Computed values

According to r2SCAN, intermetallic Ta4Ru5In (space group P4/mmm) has an E_hull of 60 meV per atom, an atomisation energy per atom of 6.94 eV/atom, a total DOS at the Fermi energy of 0.75 per eV per atom, an unrenormalised electronic heat capacity coefficient of 17.7 mJ/(mol K²), a mass density of 14.03 g/cm3 and a formation energy per atom including spin-orbit coupling of -0.379 eV/atom.
According to r2SCAN, BaAu4In2Ga (space group R-3m) has an E_hull of 125 meV per atom, an atomisation energy per atom of 3.33 eV/atom, a total DOS at the Fermi energy of 0.32 per eV per atom, an unrenormalised electronic heat capacity coefficient of 6.08 mJ/(mol K²), a mass density of 10.92 g/cm3 and a formation energy per atom including spin-orbit coupling of -0.406 eV/atom.
According to r2SCAN, As4HfNi3PdZr2 (space group Pm) has an E_hull of 36 meV per atom, an atomisation energy per atom of 5.15 eV/atom, a total DOS at the Fermi energy of 0.15 per eV per atom, an unrenormalised electronic heat capacity coefficient of 3.8 mJ/(mol K²), a mass density of 8.63 g/cm3 and a formation energy per atom including spin-orbit coupling of -0.847 eV/atom.
According to r2SCAN, zirconium phosphide (Zr2P) (space group Pnma) has an E_hull of 20 meV per atom, an atomisation energy per atom of 6.10 eV/atom, a total DOS at the Fermi energy of 0.77 per eV per atom, an unrenormalised electronic heat capacity coefficient of 5.43 mJ/(mol K²) and a mass density of 6.29 g/cm3.
According to r²SCAN+U+rVV10, aluminum titanium chloride (Al2TiCl8) (space group C2/c) has a constant-volume heat capacity (Cv, 50 K) of 86 J/(mol K), a constant-volume heat capacity (Cv, 100 K) of 155 J/(mol K), a constant-volume heat capacity (Cv, 200 K) of 219 J/(mol K), a constant-volume heat capacity (Cv, 298 K) of 244 J/(mol K), a constant-volume heat capacity (Cv, 600 K) of 266 J/(mol K) and a constant-volume heat capacity (Cv, 1000 K) of 272 J/(mol K).
According to r2SCAN, intermetallic NiPtZn3Sn2 (space group P6_3/mmc) has an E_hull of 7 meV per atom, an atomisation energy per atom of 3.36 eV/atom, a total DOS at the Fermi energy of 0.26 per eV per atom, an unrenormalised electronic heat capacity coefficient of 4.34 mJ/(mol K²), a mass density of 9.57 g/cm3 and a formation energy per atom including spin-orbit coupling of -0.317 eV/atom.
According to r2SCAN, intermetallic LaMg6Ga2 (space group P4/mmm) has an E_hull of 4 meV per atom, an atomisation energy per atom of 2.49 eV/atom, a total DOS at the Fermi energy of 0.35 per eV per atom, an unrenormalised electronic heat capacity coefficient of 7.47 mJ/(mol K²) and a mass density of 3.44 g/cm3.
According to r2SCAN, intermetallic Co2Ni8Zn (space group C2/m) has an E_hull of 19 meV per atom, an atomisation energy per atom of 4.41 eV/atom, a total DOS at the Fermi energy of 0.82 per eV per atom, an unrenormalised electronic heat capacity coefficient of 21.3 mJ/(mol K²) and a mass density of 9.18 g/cm3.
According to r2SCAN, La12Co5Sn (space group Immm) has an E_hull of 42 meV per atom, an atomisation energy per atom of 4.25 eV/atom, a total DOS at the Fermi energy of 0.67 per eV per atom, an unrenormalised electronic heat capacity coefficient of 28.4 mJ/(mol K²), a mass density of 6.81 g/cm3 and a formation energy per atom including spin-orbit coupling of -0.136 eV/atom.
According to r2SCAN, sodium plutonium tantalum sulfide (Na3Pu3TaS8) (space group R-3m) has an E_hull of 53 meV per atom, an atomisation energy per atom of 4.72 eV/atom, a total DOS at the Fermi energy of 0.48 per eV per atom, an unrenormalised electronic heat capacity coefficient of 17.1 mJ/(mol K²), a mass density of 5.65 g/cm3 and a formation energy per atom including spin-orbit coupling of -1.729 eV/atom.
According to r2SCAN, strontium platinum aluminum silicide (SrPt2AlSi) (space group P4/nmm) has an E_hull of 68 meV per atom, an atomisation energy per atom of 5.32 eV/atom, a total DOS at the Fermi energy of 0.54 per eV per atom, an unrenormalised electronic heat capacity coefficient of 6.35 mJ/(mol K²), a mass density of 9.33 g/cm3 and a formation energy per atom including spin-orbit coupling of -1.016 eV/atom.
At the PBEsol+DMFT level, intermetallic CrRh5 (space group Cmmm) shows a Sommerfeld constant of 24.270 mJ/(mol K²).
In the lab, Na2S (Fm-3m) shows a heat capacity of 79.45 J/(mol K) (298 K). According to r2SCAN, antifluorite Na2S (space group Fm-3m) has a constant-volume heat capacity (Cv, 50 K) of 16.5 J/(mol K), a constant-volume heat capacity (Cv, 100 K) of 45.3 J/(mol K), a constant-volume heat capacity (Cv, 200 K) of 65.1 J/(mol K), a constant-volume heat capacity (Cv, 298 K) of 70.2 J/(mol K), a constant-volume heat capacity (Cv, 600 K) of 73.5 J/(mol K) and a constant-volume heat capacity (Cv, 1000 K) of 74.4 J/(mol K).
According to PBEsol+DMFT, the (100) intermetallic Nb8Co surface (space group I4/mmm) (9.6 Å film) has a Sommerfeld constant of 40.230 mJ/(mol K²).
At the r2SCAN level, AsHNiSr (space group P4/nmm) shows an E_hull of 0.0 meV per atom, an atomisation energy per atom of 3.65 eV/atom, a total DOS at the Fermi energy of 0.42 per eV per atom, an unrenormalised electronic heat capacity coefficient of 3.96 mJ/(mol K²) and a mass density of 5.36 g/cm3.
According to PBEsol+DMFT, intermetallic Ir4Ni (space group R-3m) has a Sommerfeld constant of 15.655 mJ/(mol K²).